First-principles data

At the r²SCAN+rVV10 and r²SCAN level, Se$_2$TeZn$_3$ [Cc] (remark: signs depend on the cell's orientation) shows a piezoelectric strain coefficient (d31) of 0.0 pC/N, a piezoelectric strain coefficient (d32) of 0.0 pC/N, a piezoelectric strain coefficient (d33) of 0.0 pC/N and a piezoelectric strain coefficient (d35) of -0.1 pC/N.
At the r²SCAN level, SrSi7P10 [P1] (remark: signs depend on the cell's orientation) shows a piezoelectric strain coefficient (d21) of 0.2 pC/N, a piezoelectric strain coefficient (d22) of 2.6 pC/N, a piezoelectric strain coefficient (d23) of -0.9 pC/N, a piezoelectric strain coefficient (d24) of 2.2 pC/N, a piezoelectric strain coefficient (d25) of 0.8 pC/N and a piezoelectric strain coefficient (d26) of 4.9 pC/N.